{"compound": "Sc2NiSi", "space_group": "#38", "method": "r²SCAN", "unit cell volume (Z = 2) [Å³]": 139.6}
{"compound": "CsVO3", "space_group": "Pbcm", "method": "r²SCAN", "unit cell volume (Z = 4) [Å³]": 388.4}
{"compound": "WMoS2Se2", "space_group": "#187", "method": "rev-vdW-DF2", "unit cell volume [Å³]": 115.0, "number of atoms in the cell": 6}
{"compound": "NbRh2Zn", "space_group": "#69", "method": "MS1", "unit cell volume (16 atoms) [Å³]": 231.2}
{"compound": "KSrTiRuO6", "space_group": "#216", "method": "r2SCANh", "unit cell volume (40 atoms) [Å³]": 470.0}
{"compound": "TiVSn2S8", "space_group": "#10", "method": "r2SCAN+D3(BJ)", "unit cell volume [Å³]": 249.7, "number of atoms in the cell": 12}
{"compound": "PbMgSnSe3", "space_group": "P3m1", "method": "PET-OMat-S (machine-learned potential)", "unit cell volume (Z = 1) [Å³]": 157.6}
{"compound": "Ca2AlN4", "space_group": "#139", "method": "r²SCAN", "unit cell volume [Å³]": 174.7, "number of formula units Z": 2}
{"compound": "In2GaSe3", "space_group": "C2/m", "method": "vdW-DF2", "unit cell volume [Å³]": 764.2, "number of formula units Z": 4}
{"compound": "CdZn", "space_group": "#221", "method": "HSE12s", "unit cell volume [Å³]": 38.42, "number of formula units Z": 1, "volume per atom [Å³]": 19.21}
{"compound": "Ba7Cu8PtSi16O48", "space_group": "#1", "method": "HSE06", "unit cell volume [Å³]": 1115, "number of formula units Z": 1}
{"compound": "InAlO3", "space_group": "#155", "method": "LDA", "unit cell volume (hexagonal axes) [Å³]": 310.0, "number of formula units Z": 6}
{"compound": "Sc2HfB6", "space_group": "P6/mmm", "method": "r²SCAN", "unit cell volume (9 atoms) [Å³]": 89.73, "volume per atom [Å³]": 9.970}
{"compound": "Ba2BiInSe5", "space_group": "#36", "method": "HSE06+D3", "unit cell volume [Å³]": 1044, "number of formula units Z": 4}
{"compound": "RaAgSb", "space_group": "#194", "method": "r2SCAN+rVV10", "unit cell volume [Å³]": 198.7, "number of formula units Z": 2, "volume per atom [Å³]": 33.12}
{"compound": "Li2SrZr2N4", "space_group": "#166", "method": "HSE06", "unit cell volume (hexagonal axes, 27 atoms) [Å³]": 322.6}